| formula | symmetry | case | method | remark | result |
|---|---|---|---|---|---|
| LaCrTeO₆ | P-31c, no. 163 | - | r2SCAN+U | - | Curie Weiss temperature -27 K |
| Ti₂B | R-3m, no. 166 | - | PBEsol+U | - | density of states within about 0.2 eV of the Fermi level 0.916 states/eV per atom; mean Fermi velocity 2.358 10⁵ m/s |
| La₃BeVS₇ | P6₃, no. 173 | at 600 kelvin | r2SCAN | - | lattice thermal conductivity 0.97 W/(m K); isotopically pure lattice thermal conductivity 0.97 W/(m K); lattice thermal conductivity in 100 nm grains 0.84 W/(m K); lattice thermal diffusivity 0.54 mm²/s; isochoric heat capacity 1.80 MJ/(m³ K); heat capacity weighted anharmonic linewidth percent of frequency 4.2 |
| ZnInAlO4 | Cmcm | - | r2SCAN | - | bulk modulus 176 GPa |
| ScAlN₂ | P4/mmm, no. 123 | (001) in-plane biaxial strain of +2.4% | PET-MAD-S 1.6 (machine-learned potential) | - | volume 10.3 Å³/atom |
| CdAlSbTe | Cm, no. 8 | - | HSE06 | - | volume 32.0 Å³/atom |
| MnAl₂PbO₆ | R3, no. 146 | - | HSE06 | not the ground state | shear modulus (Hill average) 84.77 GPa; Young's modulus (Hill average) 219.4 GPa; elastic constant C11 349.3 GPa; elastic constant C12 131.7 GPa; elastic constant C13 88.68 GPa; elastic constant C33 293.6 GPa |
| Ag₃NSeO₃ | R3c, no. 161 | valence-band holes | r2SCAN + SOC | The undoped crystal's own electrons and holes change the coefficient by 10 μV/K or more up to 10¹⁹ per cm³ at 900 K, and the second set's often at heavier doping and lower temperature too. Those values, of which some even have their sign reversed, hang on the gap, and on giving electrons and holes the same relaxation time. r2SCAN usually makes a gap too narrow. HSE06 gives these bands a gap of 1.84 eV | Seebeck coefficient at 600 K (doping 1e+18 per cm³) 774 μV/K; Seebeck coefficient at 600 K (doping 1e+19 per cm³) 583 μV/K; Seebeck coefficient at 600 K (doping 1e+20 per cm³) 384 μV/K; Seebeck coefficient at 600 K (doping 1e+21 per cm³) 186 μV/K |
| BeSb₂ | C2/c, no. 15 | - | r2SCAN+rVV10 | - | nearest neighbours (Be–Sb) 2.41 Å |
| Sr₃AgZn₃ | C2/m, no. 12 | - | r2SCAN | - | nearest neighbours (Zn–Zn) 2.59 Å; nearest neighbours (Ag–Zn) 2.72 Å; nearest neighbours (Sr–Zn) 3.27 Å |
| Ti₄PdIn₅ | P4/mmm, no. 123 | - | r2SCAN | - | nearest neighbours (Pd–In) 2.83 Å; nearest neighbours (Ti–In) 2.97 Å |
| Y₂UO₆ | Immm, no. 71 | - | r2SCAN | - | distance to the next valence band 0.46 eV |
| TiV | P21/m | - | r2SCAN+rVV10 | - | bulk modulus 113 GPa |
| germanium disulfide | Ibam, no. 72 | fixed SiS₂ cell | r2SCAN+D3(BJ) | - | mean distance to the nearest neighbour 2.207 Å; mean distance from the Ge site to its 4 nearest neighbours 2.207 Å |
| K₇BiO₂ | Cmmm, no. 65 | - | r2SCAN+rVV10 | - | field gradient Vzz (Bi) -49.9 ×10²¹ V/m²; field gradient's asymmetry (Bi) 1; quadrupole coupling size (Bi) 509 MHz; highest NQR line (Bi) 77.6 MHz; field gradient Vzz (O) 1.63 ×10²¹ V/m²; field gradient's asymmetry (O) 0.28 |
| C₅H₁₁Cl₂NO₂PtS | P1, no. 1 | - | r2SCAN+rVV10 | - | electron mass (at 5° from the normal to the ab plane) 5.2 m_e; electron mass (at 5° from b) 24 m_e |